First-principles data

Within r2SCAN meta-GGA, Ta4N5 (I4/m) is found to have a ρ(300 K) of 78.0 μΩ cm.
Within r2SCAN meta-GGA, Rb4HCl3 (Cmmm) (at a pressure of 2 GPa) is found to have a lowest q = 0 optical phonon frequency ν_opt (minus sign if imaginary) of 34.07 cm-1, a mean high-frequency relative permittivity of 2.420 and a long-wavelength index of refraction (isotropic average) of 1.556.